Computed values

| formula | symmetry | case | method | volume [Å³ per atom] |
|---|---|---|---|---|
| ilmenite-type ZnGeO3 | R-3, No. 148 | +2.4% biaxial strain parallel to (0001) | PET-OMat-S (machine-learned potential) | 11 |